At the r2SCAN+rVV10 level, Ga4SnTe7 (Pmn21) shows an E_above_hull of 33 meV atom⁻¹, an atomisation energy per atom of 3.10 eV/atom, a mass per unit volume of 5.38 g/cm^3 and a formation energy E_f calculated with spin–orbit coupling (SOC) of -0.330 eV/atom.
At the r2SCAN+U level, SrMg14NiO16 (P4/mmm) shows an E_above_hull of 99 meV atom⁻¹ and a mass per unit volume of 3.89 g/cm^3.
According to DFT-r2SCAN, Lu(CH3ON)2(HCO2)3 (C2) has an E_above_hull of 119 meV atom⁻¹, an atomisation energy per atom of 4.88 eV/atom and a mass per unit volume of 2.77 g/cm^3.
According to r2SCAN+rVV10, C9H10ClN3O (P-1) has an E_above_hull of 235 meV atom⁻¹, an atomisation energy per atom of 4.81 eV/atom and a mass per unit volume of 1.61 g/cm^3.
At the r2SCAN+U level, BaMnP2O7 (P-1) shows an E_above_hull of 0.0 meV atom⁻¹ and a mass per unit volume of 4.16 g/cm^3.
According to r2SCAN+rVV10, CuC2NH2Br (P-1) has an E_above_hull of 209 meV atom⁻¹, an atomisation energy per atom of 4.46 eV/atom and a mass per unit volume of 3.29 g/cm^3.
At the r2SCAN+rVV10 level, CsCeSiS4 (Pnma) shows an E_above_hull of 0.0 meV atom⁻¹, an atomisation energy per atom of 4.87 eV/atom and a mass per unit volume of 3.72 g/cm^3. Experiment gives CsCeSiS4 (orthorhombic) a density of 3.656 g/cm³ (single crystal, X-ray density).
At the r2SCAN+rVV10 level, Rb2ReBr5Cl (I4mm) shows an E_above_hull of 3 meV atom⁻¹, an atomisation energy per atom of 3.34 eV/atom, a mass per unit volume of 4.76 g/cm^3 and a formation energy E_f calculated with spin–orbit coupling (SOC) of -1.285 eV/atom.
At the r2SCAN+U+rVV10 level, Mn2TiO6 (C2/m) shows an E_above_hull of 128 meV atom⁻¹ and a mass per unit volume of 4.36 g/cm^3.
At the DFT-r2SCAN level, Na3Bi2SbS6 (C2/m) shows an E_above_hull of 22 meV atom⁻¹, an atomisation energy per atom of 3.17 eV/atom, a mass per unit volume of 4.71 g/cm^3 and a formation energy E_f calculated with spin–orbit coupling (SOC) of -0.769 eV/atom.
According to DFT-r2SCAN, GaCr5S8 (Cm) has an E_above_hull of 65 meV atom⁻¹, an atomisation energy per atom of 4.08 eV/atom and a mass per unit volume of 3.80 g/cm^3.
According to r2SCAN+rVV10, K3PaSe8 (I-42m) has an E_above_hull of 2 meV atom⁻¹, an atomisation energy per atom of 3.68 eV/atom, a mass per unit volume of 4.37 g/cm^3 and a formation energy E_f calculated with spin–orbit coupling (SOC) of -1.078 eV/atom.